DFT results

DFT-r2SCAN run on AlCu2Pd3 in Cmmm finished: states at the Fermi level per eV per atom of its element (Pd 4d) = 0.20, states at the Fermi level per eV per atom of its element (Cu 3d) = 0.11, states at the Fermi level per eV per atom of its element (Al 3p) = 0.39